DFT results

Task: estimate the r²SCAN+rVV10 result for VSe2 (Cmce, orthorhombic).
Answer: electron mass (along b) 0.82 m_e and electron mass (along a) 0.91 m_e

Task: estimate the r²SCAN+rVV10 result for C14H13NO7 (P21, monoclinic).
Answer: electron mass (along b) 5.0 m_e and electron mass (at 4° from a) 27 m_e

Q: What does r²SCAN+rVV10 give for CaIn2I2Br2 (C2/m)?
A: The electron mass (along b) is 0.37 m_e, the electron mass (at 11° from c) is 0.51 m_e and the electron mass (at 11° from the normal to the bc plane) is 1.2 m_e.

Q: What does DFT-r2SCAN give for ZrY2CaO6 (R3, rhombohedral)?
A: The electron mass (in the ab plane) is 2.1 m_e and the electron mass (along c) is 2.2 m_e.